Computed values

Within r²SCAN+rVV10, As2 Ba1 In1 K2 in Pmc2_1 is found to have a daylight transmittance of a 10 nm film of 50 %, an energy width ΔE of the hyperbolic window of 0.46 eV and an absorptive part ε2 of the interband dielectric function averaged from 800 to 2500 nm of 4.1.
Al2 Si1 Sn1 Sr3 in Imm2 was studied in DFT (r2SCAN), where its daylight transmittance of a 10 nm film equals 27 %, its energy width ΔE of the hyperbolic window equals 0.36 eV and its absorptive part ε2 of the interband dielectric function averaged from 800 to 2500 nm equals 7.7.
Within DFT (r2SCAN), Ac2 Ag1 O8 Os1 in P-1 is found to have a daylight transmittance of a 10 nm film of 43 %, an energy width ΔE of the hyperbolic window of 0.64 eV and an absorptive part ε2 of the interband dielectric function averaged from 800 to 2500 nm of 1.3.
Within DFT (r2SCAN), C2 N2 Nb1 Zr3 in R-3m is found to have a daylight transmittance of a 10 nm film of 71 %, an energy width ΔE of the hyperbolic window of 0.00 eV and an absorptive part ε2 of the interband dielectric function averaged from 800 to 2500 nm of 23.
Au2 Y3 in P4/mbm was studied in DFT (r2SCAN), where its daylight transmittance of a 10 nm film equals 36 %, its energy width ΔE of the hyperbolic window equals 0.00 eV and its absorptive part ε2 of the interband dielectric function averaged from 800 to 2500 nm equals 45.
Au1 Ba4 Pt2 in I-42d was studied in DFT (r2SCAN), where its daylight transmittance of a 10 nm film equals 65 %, its energy width ΔE of the hyperbolic window equals 0.00 eV and its absorptive part ε2 of the interband dielectric function averaged from 800 to 2500 nm equals 25.
Within DFT (r2SCAN), Hf4 N8 Sc3 Ti1 in R-3m is found to have a daylight transmittance of a 10 nm film of 81 %, an energy width ΔE of the hyperbolic window of 0.00 eV and an absorptive part ε2 of the interband dielectric function averaged from 800 to 2500 nm of 17.
Ca1 Cu1 Si1 in I4_1md was studied in DFT (r2SCAN), where its daylight transmittance of a 10 nm film equals 37 %, its energy width ΔE of the hyperbolic window equals 0.00 eV and its absorptive part ε2 of the interband dielectric function averaged from 800 to 2500 nm equals 15.